Computed values

Compound, Space group, Case, Functional, Peak τ-scaled power factor σS²/τ at 300 K [×10¹⁰ W/(m K² s)], Peak τ-scaled power factor σS²/τ at 600 K [×10¹⁰ W/(m K² s)], Peak τ-scaled power factor σS²/τ at 900 K [×10¹⁰ W/(m K² s)]
SrYAl3O7, Cmm2, negative charge carriers (e⁻), HSE06 + spin-orbit coupling, 2.8, 7.6, 14